Computed values

## YAu2Al3 in P6/mmm
DFT-r2SCAN results
imaginary dielectric function ε2 (interband only) at 0.5 eV: 35
imaginary dielectric function ε2 (interband only) at 0.75 eV: 42
imaginary dielectric function ε2 (interband only) at 1 eV: 39
imaginary dielectric function ε2 (interband only) at 1.25 eV: 31
imaginary dielectric function ε2 (interband only) at 1.5 eV: 25
imaginary dielectric function ε2 (interband only) at 2 eV: 20

## Heusler SnFeCo2
DFT-r2SCAN results
imaginary dielectric function ε2 (interband only) at 0.5 eV: 2.7
imaginary dielectric function ε2 (interband only) at 0.75 eV: 0.77
imaginary dielectric function ε2 (interband only) at 1 eV: 0.37
imaginary dielectric function ε2 (interband only) at 1.25 eV: 2.5
imaginary dielectric function ε2 (interband only) at 1.5 eV: 34
imaginary dielectric function ε2 (interband only) at 2 eV: 27

## Fe2VNb in P4/mmm, no. 123
DFT-r2SCAN results
imaginary dielectric function ε2 (interband only) at 0.5 eV: 69
imaginary dielectric function ε2 (interband only) at 0.75 eV: 56
imaginary dielectric function ε2 (interband only) at 1 eV: 44
imaginary dielectric function ε2 (interband only) at 1.25 eV: 37
imaginary dielectric function ε2 (interband only) at 1.5 eV: 28
imaginary dielectric function ε2 (interband only) at 2 eV: 21

## Pt7ScP2 in I4/mmm, no. 139
DFT-r2SCAN results
imaginary dielectric function ε2 (interband only) at 0.5 eV: 30
imaginary dielectric function ε2 (interband only) at 0.75 eV: 22
imaginary dielectric function ε2 (interband only) at 1 eV: 23
imaginary dielectric function ε2 (interband only) at 1.25 eV: 28
imaginary dielectric function ε2 (interband only) at 1.5 eV: 29
imaginary dielectric function ε2 (interband only) at 2 eV: 27

## Co2ErB2 in I4/mmm, no. 139
DFT-r2SCAN results
imaginary dielectric function ε2 (interband only) at 3 eV: 8.9
imaginary dielectric function ε2 (interband only) at 5 eV: 8.7

## Bi5ZnBa2 in I4mm, no. 107
r2SCAN+rVV10 results
imaginary dielectric function ε2 (interband only) at 3 eV: 8.3
imaginary dielectric function ε2 (interband only) at 5 eV: 5.3

## LiHfAu in P4/nmm
DFT-r2SCAN results
imaginary dielectric function ε2 (interband only) at 3 eV: 16
imaginary dielectric function ε2 (interband only) at 5 eV: 5.0

## RhOsLaB2 in F222, no. 22
DFT-r2SCAN results
imaginary dielectric function ε2 (interband only) at 3 eV: 14
imaginary dielectric function ε2 (interband only) at 5 eV: 8.0

## TiCuAu2 in Pmmn
DFT-r2SCAN results
imaginary dielectric function ε2 (interband only) at 0.5 eV: 58
imaginary dielectric function ε2 (interband only) at 0.75 eV: 34
imaginary dielectric function ε2 (interband only) at 1 eV: 32
imaginary dielectric function ε2 (interband only) at 1.25 eV: 28
imaginary dielectric function ε2 (interband only) at 1.5 eV: 26
imaginary dielectric function ε2 (interband only) at 2 eV: 15

## Rh2MgSc in P4/mmm, no. 123
DFT-r2SCAN results
imaginary dielectric function ε2 (interband only) at 0.5 eV: 24
imaginary dielectric function ε2 (interband only) at 0.75 eV: 53
imaginary dielectric function ε2 (interband only) at 1 eV: 25
imaginary dielectric function ε2 (interband only) at 1.25 eV: 15
imaginary dielectric function ε2 (interband only) at 1.5 eV: 17
imaginary dielectric function ε2 (interband only) at 2 eV: 17

## GaRh3La4 in Pmm2, no. 25
DFT-r2SCAN results
imaginary dielectric function ε2 (interband only) at 3 eV: 15
imaginary dielectric function ε2 (interband only) at 5 eV: 7.2

## Hf2PdZnGe2 in Pmc21
DFT-r2SCAN results
imaginary dielectric function ε2 (interband only) at 0.5 eV: 68
imaginary dielectric function ε2 (interband only) at 0.75 eV: 31
imaginary dielectric function ε2 (interband only) at 1 eV: 24
imaginary dielectric function ε2 (interband only) at 1.25 eV: 20
imaginary dielectric function ε2 (interband only) at 1.5 eV: 22
imaginary dielectric function ε2 (interband only) at 2 eV: 22

## Al2GaNi2 in P-3m1, no. 164
DFT-r2SCAN results
imaginary dielectric function ε2 (interband only) at 3 eV: 12
imaginary dielectric function ε2 (interband only) at 5 eV: 11

## Ti5Pd5Cu2 in C2/m
DFT-r2SCAN results
imaginary dielectric function ε2 (interband only) at 3 eV: 17
imaginary dielectric function ε2 (interband only) at 5 eV: 9.8

## Au5Sc4La in P4/mmm, no. 123
DFT-r2SCAN results
imaginary dielectric function ε2 (interband only) at 3 eV: 7.4
imaginary dielectric function ε2 (interband only) at 5 eV: 7.6

## Al3Pd2IrY3 in P-62m, no. 189
DFT-r2SCAN results
imaginary dielectric function ε2 (interband only) at 3 eV: 9.8
imaginary dielectric function ε2 (interband only) at 5 eV: 8.8

## Ir2NbTaSr in I-4m2, no. 119
DFT-r2SCAN results
imaginary dielectric function ε2 (interband only) at 3 eV: 12
imaginary dielectric function ε2 (interband only) at 5 eV: 14

## IrNiO4 in Cmmm, no. 65
r2SCAN+U results
imaginary dielectric function ε2 (interband only) at 3 eV: 4.5
imaginary dielectric function ε2 (interband only) at 5 eV: 3.0

## HfTe5 in Cmcm, no. 63
r2SCAN+rVV10 results
imaginary dielectric function ε2 (interband only) at 3 eV: 7.6
imaginary dielectric function ε2 (interband only) at 5 eV: 9.3

## GaTaPt2 in P6_3/mmc, no. 194
DFT-r2SCAN results
imaginary dielectric function ε2 (interband only) at 3 eV: 20
imaginary dielectric function ε2 (interband only) at 5 eV: 12

## Pt3Rh4Mo2 in C2/m, no. 12
DFT-r2SCAN results
imaginary dielectric function ε2 (interband only) at 0.5 eV: 199
imaginary dielectric function ε2 (interband only) at 0.75 eV: 100
imaginary dielectric function ε2 (interband only) at 1 eV: 71
imaginary dielectric function ε2 (interband only) at 1.25 eV: 62
imaginary dielectric function ε2 (interband only) at 1.5 eV: 59
imaginary dielectric function ε2 (interband only) at 2 eV: 42

## GaCuHfGe in P4/nmm, no. 129
DFT-r2SCAN results
imaginary dielectric function ε2 (interband only) at 0.5 eV: 59
imaginary dielectric function ε2 (interband only) at 0.75 eV: 48
imaginary dielectric function ε2 (interband only) at 1 eV: 26
imaginary dielectric function ε2 (interband only) at 1.25 eV: 17
imaginary dielectric function ε2 (interband only) at 1.5 eV: 18
imaginary dielectric function ε2 (interband only) at 2 eV: 13

## ordered YCu2Ga1.5Al0.5 in P-4m2, no. 115
DFT-r2SCAN results
imaginary dielectric function ε2 (interband only) at 0.5 eV: 56
imaginary dielectric function ε2 (interband only) at 0.75 eV: 35
imaginary dielectric function ε2 (interband only) at 1 eV: 24
imaginary dielectric function ε2 (interband only) at 1.25 eV: 21
imaginary dielectric function ε2 (interband only) at 1.5 eV: 18
imaginary dielectric function ε2 (interband only) at 2 eV: 7.3

## AlPt12Hf3 in P4/mmm, no. 123
DFT-r2SCAN results
imaginary dielectric function ε2 (interband only) at 0.5 eV: 22
imaginary dielectric function ε2 (interband only) at 0.75 eV: 17
imaginary dielectric function ε2 (interband only) at 1 eV: 16
imaginary dielectric function ε2 (interband only) at 1.25 eV: 19
imaginary dielectric function ε2 (interband only) at 1.5 eV: 22
imaginary dielectric function ε2 (interband only) at 2 eV: 39

## Rh2Mg2B in Cmmm, no. 65
DFT-r2SCAN results
imaginary dielectric function ε2 (interband only) at 0.5 eV: 29
imaginary dielectric function ε2 (interband only) at 0.75 eV: 31
imaginary dielectric function ε2 (interband only) at 1 eV: 23
imaginary dielectric function ε2 (interband only) at 1.25 eV: 14
imaginary dielectric function ε2 (interband only) at 1.5 eV: 14
imaginary dielectric function ε2 (interband only) at 2 eV: 14

## Y6C2O in C2/m, no. 12
r2SCAN+rVV10 results
imaginary dielectric function ε2 (interband only) at 3 eV: 6.8
imaginary dielectric function ε2 (interband only) at 5 eV: 4.1

## GaRhAg2 in P4/mmm, no. 123
DFT-r2SCAN results
imaginary dielectric function ε2 (interband only) at 0.5 eV: 46
imaginary dielectric function ε2 (interband only) at 0.75 eV: 38
imaginary dielectric function ε2 (interband only) at 1 eV: 34
imaginary dielectric function ε2 (interband only) at 1.25 eV: 27
imaginary dielectric function ε2 (interband only) at 1.5 eV: 23
imaginary dielectric function ε2 (interband only) at 2 eV: 15

## RuCo2La in R-3m, no. 166
DFT-r2SCAN results
imaginary dielectric function ε2 (interband only) at 0.5 eV: 39
imaginary dielectric function ε2 (interband only) at 0.75 eV: 50
imaginary dielectric function ε2 (interband only) at 1 eV: 25
imaginary dielectric function ε2 (interband only) at 1.25 eV: 29
imaginary dielectric function ε2 (interband only) at 1.5 eV: 30
imaginary dielectric function ε2 (interband only) at 2 eV: 28

## Pt3Pd4Mo in Pmmn, no. 59
DFT-r2SCAN results
imaginary dielectric function ε2 (interband only) at 3 eV: 16
imaginary dielectric function ε2 (interband only) at 5 eV: 5.1

## ScZr5Ru6 in Cmmm
DFT-r2SCAN results
imaginary dielectric function ε2 (interband only) at 0.5 eV: 17
imaginary dielectric function ε2 (interband only) at 0.75 eV: 23
imaginary dielectric function ε2 (interband only) at 1 eV: 21
imaginary dielectric function ε2 (interband only) at 1.25 eV: 23
imaginary dielectric function ε2 (interband only) at 1.5 eV: 26
imaginary dielectric function ε2 (interband only) at 2 eV: 23

## V2Ru in C2/m
DFT-r2SCAN results
imaginary dielectric function ε2 (interband only) at 0.5 eV: 84
imaginary dielectric function ε2 (interband only) at 0.75 eV: 54
imaginary dielectric function ε2 (interband only) at 1 eV: 45
imaginary dielectric function ε2 (interband only) at 1.25 eV: 42
imaginary dielectric function ε2 (interband only) at 1.5 eV: 39
imaginary dielectric function ε2 (interband only) at 2 eV: 31

## Au2InSn in Pmmn
DFT-r2SCAN results
imaginary dielectric function ε2 (interband only) at 0.5 eV: 89
imaginary dielectric function ε2 (interband only) at 0.75 eV: 55
imaginary dielectric function ε2 (interband only) at 1 eV: 47
imaginary dielectric function ε2 (interband only) at 1.25 eV: 45
imaginary dielectric function ε2 (interband only) at 1.5 eV: 42
imaginary dielectric function ε2 (interband only) at 2 eV: 25